Simulation summary

Q: What does DFT-r2SCAN give for Sc₈CSe₃S₄ [R3̄m, no. 166]?
A: The bulk modulus is 101 GPa.

Task: estimate the DFT-PBEsol result for B₄NP₂As [R3m, no. 160].
Answer: bulk modulus 177 GPa

Q: What does r²SCAN+rVV10 give for Mg₄TeS₃ [R3m, no. 160]?
A: The bulk modulus is 53 GPa.

Q: What does DFT-r2SCAN give for K₃La(AsO₄)₂ [P2₁, no. 4]?
A: The bulk modulus is 50 GPa.